{"compound": "Ga2LaPd2", "space_group": "#129", "method": "DFT-r2SCAN", "unit cell volume [Å³]": 196.2, "number of formula units Z": 2}
{"compound": "Hf2NbO8Ti", "space_group": "#35", "method": "optB88-vdW", "unit cell volume (24 atoms) [Å³]": 289.1}
{"compound": "Ca2Na3O6Pu", "space_group": "#12", "method": "r²SCAN+U", "cell volume V [Å³]": 328.3, "number of atoms in the cell": 24}
{"compound": "CdMnHf2O6", "space_group": "Pmc21", "method": "PBE+U", "unit cell volume (Z = 2) [Å³]": 247.4}
{"compound": "Zr8CuNiGa2", "space_group": "P422", "method": "DFT (LDA)", "volume of the conventional unit cell (Z = 1) [Å³]": 220.8, "volume per atom [Å³]": 18.40}
{"compound": "Cd2RuZn4", "space_group": "#139", "method": "DFT-r2SCAN", "unit cell volume [Å³]": 235.8, "number of atoms in the cell": 14}
{"compound": "matlockite (PbFCl)", "space_group": "P4/nmm", "method": "PET-MAD-S 1.6 (machine-learned potential)", "cell volume [Å³]": 123.0, "number of formula units Z": 2}
{"compound": "AuLiO2", "space_group": "#12", "method": "r²SCAN+rVV10", "unit cell volume [Å³]": 88.16, "number of formula units Z": 2, "volume per atom [Å³]": 11.02}